DFT results

formula; space group; case; functional; remark; thermoelectric power (TEP) at 600 K with doping of 1e+18 per cubic centimetre [μV/K]; thermoelectric power (TEP) at 600 K with doping of 1e+19 per cubic centimetre [μV/K]; thermoelectric power (TEP) at 600 K with doping of 1e+20 per cubic centimetre [μV/K]; thermoelectric power (TEP) at 600 K with doping of 1e+21 per cubic centimetre [μV/K]
C16H12Ag2N8; P-1; electrons in the conduction band; r²SCAN with spin–orbit coupling; The electrons are so heavy that they may hop rather than move in bands, which the calculation assumes; -705; -506; -307; -94
Sc2S3; P-1; holes; HSE06 with spin–orbit coupling; -; 608; 411; 225; 82
trigonal lanthanum trifluoride; -; electrons in the conduction band; r²SCAN with spin–orbit coupling; The electrons are so heavy that they may hop rather than move in bands, which the calculation assumes; -896; -697; -499; -300
LiBa2Si3; Fddd; electrons; r²SCAN with spin–orbit coupling; The undoped crystal's own electrons and holes change the coefficient by 10 μV/K or more up to 10¹⁸ per cm³ at 300 K, up to 10²⁰ at 600 K and up to 10²⁰ at 900 K, and the second set's often at heavier doping and lower temperature too. Those values hang on the gap, and on giving electrons and holes the same relaxation time. r2SCAN usually makes a gap too narrow. HSE06 gives these bands a gap of 0.34 eV; -112; -149; -245; -110